First-principles data

compound & space group & system & functional & remark & result \\
\hline
C$_{32}$H$_{20}$Co$_{2}$N$_{2}$O$_{8}$ & C2/m & - & r2SCAN+rVV10 & - & elastic stiffness C11 29.5 GPa; elastic stiffness C12 19.2 GPa; elastic stiffness C13 12.6 GPa; elastic stiffness C22 20.1 GPa; elastic stiffness C23 5.5 GPa; elastic stiffness C33 78.7 GPa \\
GaAl$_{7}$O$_{12}$ & R$\bar{3}$ & Ga self-interstitial & r2SCAN with HSE06 band edges & - & E$_{ZPL}$ (hole capture, initial charge -1) 5.42 eV; lattice reorganization energy λ (h⁺ capture, initial q = -1) 1.09 eV; avg. phonon energy (h⁺ capture at q = -1) 75 meV; lower bound on the HR factor for hole capture at charge -1 14.5; ΔE$_{b}$ (classical, nonradiative hole capture, q = -1) 4.33 eV; vertical emission energy for radiative hole capture by the -1 state 4.34 eV \\
Au(AsF6)F & P21/c & - & r2SCAN+rVV10 shifted to the HSE06 gap & - & theoretical absorption onset relative to the band gap 0.00 eV; threshold energy for direct absorption of 10 per micrometer 2.90 eV; 589 nm absorption coefficient due to k-conserving transitions 0.00 per μm; theoretical maximum power conversion efficiency of a 0.5 μm thick solar cell from direct absorption 4.4 % \\
HfSrSi3O9 & P-6c2 & - & r2SCAN & - & bulk modulus 114 GPa \\
LaY$_{2}$In & P4/mmm & - & r2SCAN & - & wavelength of the dip in R(λ) 610 nm; reflectance at the dip 53 % \\
GaP(110) with a CuGaS$_{2}$(110) overlayer & - & - & r2SCAN+rVV10 & - & valence band discontinuity ΔE$_{v}$ (positive if higher in the film) 0.23 eV \\
CsHf$_{2}$N$_{3}$ & P$\bar{3}$m1 & - & r2SCAN & - & rigidity modulus 80 GPa; Young's modulus (Y) 201 GPa \\
La$_{2}$Mn$_{3}$Sb$_{3}$O$_{14}$ & C2/m & - & r2SCAN+U & - & net magnetic moment μ 0.2 μB/atom \\
Hf6CN5 & R-3 & neutral C vacancy, 48-atom cell & r2SCAN & - & mean outward NN displacement Δr around the defect 0.041 Å; max. displacement of host atoms 0.099 Å \\
CaFe$_{3}$Si$_{2}$ & P6$_{3}$/mmc & - & r2SCAN & - & bare Drude plasma energy 4.46 eV; minimum principal-axis bare plasma energy ħω_p,min 1.64 eV; lowest bulk plasmon energy 16.57 eV; −Re(ε)/Im(ε) at a wavelength of 633 nm 0.37; solar absorptance α$_{s}$ (opaque) 45 %; T$_{lum}$ (film thickness 10 nm) 38 % \\
KCaHfSbO$_{6}$ & F$\bar{4}$3m & - & r2SCAN & - & distance between the nearest antimony and oxygen atoms 1.97 Å; distance between the nearest hafnium and oxygen atoms 2.05 Å; distance between the nearest calcium and oxygen atoms 2.84 Å; distance between the nearest potassium and oxygen atoms 2.84 Å \\
o-phosphorus pentoxide & - & - & r2SCAN & - & relative change in cell parameter a (%) for a relative volume change of 1% -0.06; percentage b-axis strain at 1% volumetric strain 0.15; linear strain along c (%) per 1% increase in volume 0.91 \\
BaSc$_{2}$F$_{8}$ & C2 & - & r2SCAN & - & energy above hull (E$_{hull}$) 23 meV/atom; atomization energy per atom 5.80 eV atom⁻¹; density ρ 3.85 g/cm3 \\
I-42d AgInS2(103) on I-42d AgGaSe2(103), fit 4 & - & - & r2SCAN+rVV10 with dielectric-dependent hybrid r2SCAN band edges & not checked against measurements & valence band discontinuity ΔE$_{v}$ (positive if higher in the film) -0.36 eV; conduction band discontinuity ΔE$_{c}$ (positive if higher in the film) -0.21 eV \\
tantalum digermanide & P6$_{2}$22 & 15 GPa & HSE12s & - & lowest zone-centre optic mode frequency (negative when imaginary) 76.14 1/cm \\
SrMg$_{2}$F$_{6}$ & Pnma & temperature: 300 & r2SCAN & - & κ$_{L}$ along c at 300 K (r2SCAN-BTE) 3.93 W m⁻¹ K⁻¹ \\
orthorhombic bismuth metasilicate & Cmc2$_{1}$ & - & r2SCAN+rVV10 & - & density ρ 7.96 g/cm3; energy relative to competing phases 2 meV/atom; atomization energy per atom 5.04 eV atom⁻¹ \\
Cd$_{2}$Hg$_{2}$STe$_{3}$ & R3m & (11$\bar{2}$0)-oriented surface, 9.0 Å slab & PBEsol & - & surface energy σ 0.2 J m-2 \\
PdGeIrO$_{6}$ & P$\bar{3}$1c & - & r2SCAN & - & 5d-projected electron count per Ir site in the occupied bands 6.4; occupied Ir 5d band centre relative to E$_{F}$ -4.21 eV; 2p-projected electron count per O site in the occupied bands 4.9; occupied O 2p band centre relative to E$_{F}$ -4.46 eV \\
La$_{2}$Pd$_{4}$GaSn$_{3}$ & P$\bar{4}$m2 & - & r2SCAN & - & wavelength of the dip in R(λ) 420 nm; reflectance at the dip 31 % \\
calcium thioaluminate & I422 & - & MS2 & doubtful & m$_{e}$* 0.72 m_0 \\
BOS & P1 & - & r2SCAN+rVV10 & - & elastic stiffness C45 -0.3 GPa; elastic stiffness C46 0.3 GPa; elastic stiffness C56 3.6 GPa \\
Nb$_{2}$MoO$_{8}$ & P1 & - & r2SCAN & signs depend on the cell's orientation & linear electro-optic coefficient r$_{42}$ -0.27 pm/V; linear electro-optic coefficient r$_{51}$ -0.14 pm/V; linear electro-optic coefficient r$_{63}$ 0.13 pm/V; linear electro-optic coefficient r$_{62}$ 0.05 pm/V; linear electro-optic coefficient r$_{13}$ -0.04 pm/V; linear electro-optic coefficient r$_{41}$ 0.02 pm/V \\
Ca$_{2}$MoCuN$_{2}$ & Pmmm & - & PET-OMat-S (machine-learned potential) & - & bulk modulus 82 GPa \\